{"formula": "orthorhombic indium titanium oxide In2TiO5", "sg": "Pnma", "xc": "r2SCAN", "isochoric heat capacity (50 K) [J/(mol K)]": 23.2, "isochoric heat capacity (100 K) [J/(mol K)]": 63.2, "isochoric heat capacity (200 K) [J/(mol K)]": 124.0, "isochoric heat capacity (298 K) [J/(mol K)]": 154.4, "isochoric heat capacity (600 K) [J/(mol K)]": 185.6, "isochoric heat capacity (1000 K) [J/(mol K)]": 194.4}
{"formula": "tetragonal LiUO2(AsO4)·4H2O", "sg": "P4/n", "xc": "r²SCAN+rVV10", "isochoric heat capacity (50 K) [J/(mol K)]": 59, "isochoric heat capacity (100 K) [J/(mol K)]": 136, "isochoric heat capacity (200 K) [J/(mol K)]": 237, "isochoric heat capacity (298 K) [J/(mol K)]": 300, "isochoric heat capacity (600 K) [J/(mol K)]": 391, "isochoric heat capacity (1000 K) [J/(mol K)]": 439}
{"formula": "Ca3Cu2Zn7", "sg": "R-3m", "xc": "r2SCAN", "energy above hull [meV/atom]": 31, "cohesive energy [eV/atom]": 2.28, "states at Fermi level [per eV per atom]": 0.47, "unenhanced Sommerfeld coefficient [mJ/(mol K²)]": 13.3, "density [g/cm³]": 5.49}
{"formula": "tetragonal intermetallic Ta3Pt4", "sg": "I4/mmm", "xc": "r2SCAN", "energy above hull [meV/atom]": 11, "cohesive energy [eV/atom]": 7.39, "states at Fermi level [per eV per atom]": 0.41, "unenhanced Sommerfeld coefficient [mJ/(mol K²)]": 6.79, "density [g/cm³]": 19.05, "formation energy with spin-orbit coupling [eV/atom]": -0.719}
{"formula": "orthorhombic intermetallic LaRu2Ga3", "sg": "Cmcm", "xc": "r2SCAN", "energy above hull [meV/atom]": 0.0, "cohesive energy [eV/atom]": 4.71, "states at Fermi level [per eV per atom]": 0.54, "unenhanced Sommerfeld coefficient [mJ/(mol K²)]": 7.56, "density [g/cm³]": 8.32}
{"formula": "cubic intermetallic Hf2Co", "sg": "Fd-3m", "xc": "r2SCAN", "energy above hull [meV/atom]": 85, "cohesive energy [eV/atom]": 6.01, "states at Fermi level [per eV per atom]": 0.80, "unenhanced Sommerfeld coefficient [mJ/(mol K²)]": 5.67, "density [g/cm³]": 12.91, "formation energy with spin-orbit coupling [eV/atom]": -0.200}
{"formula": "Al4AsP3", "sg": "P3m1", "xc": "PBEsol", "entropy at 298.15 K [J/(mol K)]": 184.96}
{"formula": "Mg2IrZn", "sg": "Pmmn", "xc": "r2SCAN", "energy above hull [meV/atom]": 76, "cohesive energy [eV/atom]": 3.33, "states at Fermi level [per eV per atom]": 0.38, "unenhanced Sommerfeld coefficient [mJ/(mol K²)]": 3.56, "density [g/cm³]": 8.13, "formation energy with spin-orbit coupling [eV/atom]": -0.316}